Simulation summary

[r2SCAN meta-GGA] Hf2Pd2GaBi (I-42d): elastic stiffness constant C11 = 182 GPa, elastic stiffness constant C12 = 102 GPa, elastic stiffness constant C13 = 99.3 GPa, elastic stiffness constant C33 = 182 GPa, elastic stiffness constant C44 = 65.9 GPa, elastic stiffness constant C66 = 66.2 GPa
[r²SCAN+rVV10] C7H16NPSi (P21/m): elastic stiffness constant C44 = 3.4 GPa, elastic stiffness constant C55 = 7.8 GPa, elastic stiffness constant C66 = 3.0 GPa, elastic stiffness constant C15 = 1.4 GPa, elastic stiffness constant C25 = 0.2 GPa, elastic stiffness constant C35 = -1.8 GPa